formula, space group, method, remark, result
RhPtIn, Pnma, DFT-PBE, -, unit cell volume (12 atoms) 198.8 Å³
Mg3YZn4, P4/mmm, PET-OMAD-S (machine-learned potential), -, unit cell volume (Z = 1) 146.7 Å³
BaMo6O12, R-3, DFT (r2SCAN), -, unit cell volume (hexagonal axes) 714.8 Å³; number of formula units Z 3
GaSSeTl, P-6m2, PBE+D3(BJ), -, unit cell volume (8 atoms) 207.6 Å³
H4Mg3O5, P-3m1, PBEsol+D3, -, unit cell volume 95.03 Å³; number of formula units Z 1
TiGa2, Cmmm, PET-OMat-S (machine-learned potential), "doubtful: the cells may differ in a second way, such as a distortion that only some of them made, so their differences needn't come from the stated change", unit cell volume (Z = 2) 96.00 Å³; volume per atom 16.00 Å³
Y2Ga2Ge2N, I4/mmm, DFT (r2SCAN), -, unit cell volume 263.2 Å³; number of atoms in the cell 14
alpha-beryllium sulfate, -, SCAN, -, unit cell volume 138.3 Å³; number of atoms in the cell 12
Ag3Pt, I4/mmm, r²SCAN+SOC, -, unit cell volume 133.0 Å³; number of atoms in the cell 8
TaRuRhIn, F-43m, DFT (r2SCAN), -, unit cell volume 257.0 Å³; number of atoms in the cell 16
Mg2ZrIr3, Cmmm, BEEF-vdW, -, unit cell volume 389.9 Å³; number of formula units Z 4
Na2O4RbSb, I-42m, MACE-MPA-0 (machine-learned potential), -, unit cell volume (16 atoms) 286.5 Å³